First-principles data

BPSe4 (P222, orthorhombic) / r2SCAN+rVV10 / energy above the convex hull: 57 meV atom⁻¹ / cohesive energy (E_coh): 3.55 eV per atom / ρ: 4.10 g/cm³